Formula, Symmetry, System, Theory, Remark, Enthalpy of formation [eV per atom], experimental value
Mg2 O4 Si1, I-42d, -, LDA, doubtful: it includes the strain energy of another functional's geometry, -3.07, "Mg2 O4 Si1 (forsterite, Pnma): formation enthalpy -2173 kJ/mol (298.15 K)"
Au2 Ga3, P-3m1, -, r²SCAN, -, -0.13, -
Hf1 Pt2 Se5 Te1, Cm, -, SCAN+rVV10, -, -0.72, -
Bi2 Pd4 Sr1, P4_2/mnm, -, r²SCAN, -, -0.47, -
Ni1 Rh2, Immm, -, PBEsol, -, 0.03, -
F7 Fe5 O3, P1, -, r²SCAN+U, -, -2.25, -
Ba1 N4 Zn1 Zr2, Cmcm, -, r²SCAN, -, -1.33, -
Hf2InC MAX phase, P63/mmc, -, optB88-vdW, -, -0.73, -
MoPd3, R-3m, -, r²SCAN, -, -0.03, -
Co1 Cu2 Nb1 Ni1 Ti1, P3m1, "SL with (m, n) = (1, 1)", PBEsol, -, -0.09, -
Fe5 Ni2, C2/m, -, r²SCAN, -, -0.02, -
Ga2S3, Cmc21, -, LDA, -, -0.73, Ga2S3 (Cc): formation enthalpy -122.8 kcal/mol (298 K)
α-ThC2, C2/c, -, SCAN, -, -0.33, "formation enthalpy -117 kJ/mol (α, monoclinic)"
Ca8PdPt5, I-4, -, r²SCAN, -, -0.82, -
Ag1 Cd2 Ga1 Se4, I-42m, -, vdW-DF-cx, doubtful: it includes the strain energy of another functional's geometry, -0.45, -
O8 Se2 Sn1, P-3, -, r²SCAN, -, -0.88, -
Co3 O8 Zn2, P6_3mc, -, r²SCAN+U, -, -1.18, -
Lu5 Pt3, P6_3/mcm, -, r²SCAN, -, -1.11, -
Mn6GeSi, Amm2, -, r²SCAN, -, -0.16, -
AlVO4, C2/m, -, r²SCAN, -, -2.86, -
Na5 O16 W4 Y1, I4_1/a, -, r²SCAN, -, -2.53, -
O1 Si2 Ti3, C2/m, -, LDA, doubtful: it includes the strain energy of another functional's geometry, -1.23, -
La3 Mg4 Pd4, Immm, -, r²SCAN, -, -0.65, -
Li2CuO3, C2/m, -, r²SCAN+U+rVV10, -, -1.28, -
Ca13Ir2, P-1, -, r²SCAN, -, -0.17, -
double perovskite Y2NiRuO6, -, -, r²SCAN+U, -, -2.63, -
Ru2 Si1, I4/mmm, -, r²SCAN, -, -0.37, -
Al2 Ga1 P1 Sb2, P3m1, -, PET-OMAD-S (machine-learned potential), -, -0.15, -
chalcopyrite CuAlS2, -, -, PBEsol, -, -0.84, -
Hf1 N3 Zr2, P-3m1, -, r²SCAN, -, -1.94, -
S1 Se1 Zn2, Cm, -, PBEsol, -, -0.74, -
C6H8Cl2F3N3, Cmcm, -, r²SCAN+rVV10, -, -0.54, -